We ran r2SCAN+rVV10 on ZnBi₂O₄ (#12) and found that its energy above hull (E_hull) is 57 meV atom⁻¹, its cohesive energy Ec is 3.98 eV atom⁻¹, its ρ_calc is 8.83 g/cm3 and its formation energy per atom including spin-orbit coupling is -1.264 eV atom⁻¹.